Calculated properties

## ZrW₂ in Fd3̄m, +1% isotropic strain within the (110) plane
r2SCAN results
density of states within about 0.2 eV of the Fermi level: 0.418 states/eV per atom
energy relative to the unstrained cell: 4.097 meV/atom
mean in-plane stress, positive in tension: 3.553 GPa

## elemental tantalum in Im3̄m, external pressure of 4 GPa
r2SCAN results
density of states within about 0.2 eV of the Fermi level: 1.238 states/eV per atom
mean Fermi velocity: 6.274 10⁵ m/s

## Al₃N₂As in P3m1
PBEsol results
density of states within about 0.2 eV of the Fermi level: 0.192 states/eV per atom
Drude plasma energy (mean over directions): 4.496 eV
Drude plasma energy (in the basal plane): 4.844 eV
Drude plasma energy (along c): 3.701 eV
resistivity times mean free path, ρλ (mean over directions): 18.04 10⁻¹⁶ Ω m²
resistivity times mean free path, ρλ (in the basal plane): 16.03 10⁻¹⁶ Ω m²

## CSi₇ in P4̄m2
GFN1-xTB (tight binding) results
density of states within about 0.2 eV of the Fermi level: 0.031 states/eV per atom

## rock-salt yttrium monosulphide
SCAN results
density of states within about 0.2 eV of the Fermi level: 0.421 states/eV per atom
mean Fermi velocity: 9.312 10⁵ m/s

## AgAuSn₂ in P3̄m1
PBE results
density of states within about 0.2 eV of the Fermi level: 0.377 states/eV per atom
mean Fermi velocity: 10.24 10⁵ m/s

## Hg₂S in Pn3̄m
PW91 results
remark: doubtful
density of states within about 0.2 eV of the Fermi level: 0.708 states/eV per atom

## HfNbC in R3m
r2SCAN+SOC results
density of states within about 0.2 eV of the Fermi level: 0.624 states/eV per atom
mean Fermi velocity: 4.038 10⁵ m/s

## Si₂CGe in Pmn2₁
r2SCAN results
density of states within about 0.2 eV of the Fermi level: 0.112 states/eV per atom

## SnBi in I-4m2, (100) surface, 9.3 Å film
LDA results
density of states within about 0.2 eV of the Fermi level: 0.447 states/eV per atom

## NiAs-type PtBi in P63/mmc
PBE results
density of states within about 0.2 eV of the Fermi level: 0.484 states/eV per atom
mean Fermi velocity: 8.690 10⁵ m/s

## fluorite-type lutetium dihydride
PBEsol results
density of states within about 0.2 eV of the Fermi level: 0.191 states/eV per atom
mean Fermi velocity: 7.207 10⁵ m/s
Drude plasma energy (mean over directions): 5.136 eV
resistivity times mean free path, ρλ (mean over directions): 13.72 10⁻¹⁶ Ω m²